HSE06 run on tetragonal Zn2TiSi (#123), +2% biaxial (001) strain at constant perpendicular cell length finished: lowest optical phonon at the zone centre (negative if imaginary) = 147.6 cm⁻¹
SevenNet-0 (machine-learned potential) run on rhombohedral CuCaF6 (#148) finished: lowest optical phonon at the zone centre (negative if imaginary) = 91.61 cm⁻¹
r2SCAN run on tetragonal Au2TaZr5 (#115) finished: lowest optical phonon at the zone centre (negative if imaginary) = 88.53 cm⁻¹
vdW-DF3-opt1 run on cubic GaNiAuTi (#216) finished: lowest optical phonon at the zone centre (negative if imaginary) = 68.41 cm⁻¹
r2SCAN run on CaAu2P (Cm) finished: lowest optical phonon at the zone centre (negative if imaginary) = 52.33 cm⁻¹
r2SCAN run on hexagonal Nb2Ca4Se9 (#176) finished: lowest optical phonon at the zone centre (negative if imaginary) = -91.63 cm⁻¹
HSE06 run on hexagonal Ni7Mo (#187) finished: lowest optical phonon at the zone centre (negative if imaginary) = 79.12 cm⁻¹
HSE06 run on tetragonal Na2SeI4 (#139) finished: lowest optical phonon at the zone centre (negative if imaginary) = -43.48 cm⁻¹
r2SCAN+D3(BJ)-ATM run on monoclinic AuRb3KICl2 (#6) finished: lowest optical phonon at the zone centre (negative if imaginary) = 26.97 cm⁻¹, mean electronic relative permittivity = 2.744, long-wavelength refractive index (mean over directions) = 1.656
PBEsol run on tetragonal Cs2SeI4 (#139), +2.4% biaxial (001) strain at constant perpendicular cell length finished: lowest optical phonon at the zone centre (negative if imaginary) = 17.04 cm⁻¹, mean electronic relative permittivity = 3.770, long-wavelength refractive index (mean over directions) = 1.942
SevenNet-0 (machine-learned potential) run on ZrNb2Si2C5 (P3m1) finished: lowest optical phonon at the zone centre (negative if imaginary) = 45.92 cm⁻¹
PBEsol run on orthorhombic GaRuTi (#74) finished: lowest optical phonon at the zone centre (negative if imaginary) = -114.7 cm⁻¹
PBEsol run on hexagonal ScYCS (#187) finished: lowest optical phonon at the zone centre (negative if imaginary) = 82.93 cm⁻¹
SevenNet-l3i5 (machine-learned potential) run on trigonal OsTa2 (#164) finished: lowest optical phonon at the zone centre (negative if imaginary) = 72.17 cm⁻¹
r2SCAN+D3(BJ) run on monoclinic HfTe2S (#11) finished: lowest optical phonon at the zone centre (negative if imaginary) = 49.30 cm⁻¹
PBEsol run on hexagonal Pb2CGe (#186) finished: lowest optical phonon at the zone centre (negative if imaginary) = 20.90 cm⁻¹